When K$_2$U$_2$ZrSe$_6$ [#12] is calculated with r2SCAN+rVV10, the magnetisation is 0.21 T and the spin polarisation at Fermi level is 100 %.
When anti-ThCr2Si2-type Ce$_2$BiO$_2$ [#139] is calculated with r2SCAN, the magnetisation is 0.18 T and the spin polarisation at Fermi level is 82 %.
When Sc4Zn2In5 [P2/m] is calculated with r2SCAN, the magnetisation is 0.024 T and the spin polarisation at Fermi level is 5 %.
When BaMn$_3$O$_6$ [#12] is calculated with r2SCAN+U, the magnetisation is 1.09 T and the spin polarisation at Fermi level is 100 %.
When MgNb4S8 [P63/mmc] is calculated with r2SCAN, the magnetisation is 0.003 T and the spin polarisation at Fermi level is 23 %.
When Cs2NpI2Br4 [I4/mmm] is calculated with r2SCAN+rVV10, the magnetisation is 0.097 T.
When Sc$_2$FeIr$_5$B$_2$ [#127] is calculated with r2SCAN, the magnetisation is 0.40 T and the spin polarisation at Fermi level is 29 %.
When NaPu2F8 [P-1] is calculated with r2SCAN+U, the magnetisation is 0.69 T and the spin polarisation at Fermi level is 100 %.
When Ca$_2$RuAl$_3$ [#166] is calculated with r2SCAN, the magnetisation is 0.049 T and the spin polarisation at Fermi level is -8 %.
When Mn$_2$RhGe [#216] is calculated with r2SCAN, the magnetisation is 0.065 T and the spin polarisation at Fermi level is -28 %.
We ran r2SCAN on Ce$_3$AmO$_8$ [#166] and found that its magnetisation is 0.37 T and its spin polarisation at Fermi level is 100 %.
When BaCd2F7 [I4/mmm] is calculated with r2SCAN, the magnetisation is 0.085 T and the spin polarisation at Fermi level is -100 %.
We ran r2SCAN+U on Ba$_2$NiF$_6$ [#64] and found that its magnetisation is 0.15 T.
When double perovskite La$_2$ZnRhO$_6$ is calculated with r2SCAN, the magnetisation is 0.094 T.
We ran r2SCAN on Zr$_6$MnAu [#139] and found that its magnetisation is 0.16 T and its spin polarisation at Fermi level is -18 %.
When YZrCu$_3$ [#63] is calculated with r2SCAN, the magnetisation is 0.043 T and the spin polarisation at Fermi level is 12 %.